Ni₂ScSbO₆ (R3)
functional: PBEsol+U
strongest infrared line: 407 cm-1
strongest infrared line's intensity: 1836 km/mol
total infrared intensity: 7630 km/mol
highest polar longitudinal frequency: 697 cm-1

Cs3Rb3CaCl8 (R-3m)
functional: r²SCAN+rVV10
distance to the next valence band: 0.00 eV

Ga₃VO₇ (R3m)
functional: r²SCAN shifted to the HSE06 gap
refractive index at long wavelengths: 1.94
electronic permittivity: 3.77
refractive index at 589 nm: 1.98
birefringence at long wavelengths: 0.061
birefringence at 589 nm: 0.067
Abbe number: 30

B2 MgAu (Pm-3m)
functional: PBEsol with spin–orbit coupling
phonon-limited resistivity at 300 K: 7.0 μΩ cm

Rb₂Ac₂PaS₆ (C2/m)
functional: DFT-HSE06
calculated band gap: 2.23 eV

K12(AsO5)(AsO4)3 (P1)
functional: DFT-HSE06
calculated band gap: 4.99 eV

Fe₅Ga₂B₂ (Cmce)
functional: DFT-r2SCAN
net magnetic moment: 0.00 μB/atom

MnWMoO6 (Pc)
functional: r²SCAN+U
calculated least direct gap slope with log volume: 1.31 eV
log moment slope with log volume: 0.29
hydrostatic bulk modulus: 185 GPa